Computed values

Formula	Symmetry	Method	Volume of the unit cell (2 atoms) [Å³]
body-centered cubic Ge	Im-3m	HSE	37.60